Al2Pt (#139) by r2SCAN meta-GGA => unit cell volume (Z = 2) 89.92 Å³
ZnPtIr2Ti2 (#12) by DFT (PBEsol) => unit cell volume (Z = 2) 172.4 Å³
TiBrCl (#74) by PET-OMat-S (machine-learned potential) => unit cell volume 547.4 Å³, number of formula units Z 8, volume per atom 22.81 Å³
TiHfLi4Na4O8 (#2) by MACE-MPA-0 (machine-learned potential) => unit cell volume (18 atoms) 214.3 Å³, volume per atom 11.91 Å³
Cu2Au4Sc2B (#139) by r²SCAN+SOC => unit cell volume (18 atoms) 286.6 Å³
C28H12F4N4O2S2 (P-1) by r²SCAN+rVV10 => unit cell volume 560.6 Å³, number of formula units Z 1, volume per atom 10.78 Å³
Ba2MnSbO6 (R-3m) by r²SCAN+U => unit cell volume (hexagonal axes) 873.0 Å³, number of atoms in the cell 60, volume per atom 14.55 Å³
RbCaO3H3 (#1) by r²SCAN+rVV10 => unit cell volume 100.4 Å³, number of formula units Z 1, volume per atom 12.55 Å³